Simulation summary

| crystal | space group | theory | r²SCAN+U emission energy E$_{em}$ of Mn²⁺ [eV] |
|---|---|---|---|
| Ba3SrCa2W2O12 | P1 | r2SCAN+U, scaled to measurement | 1.86 |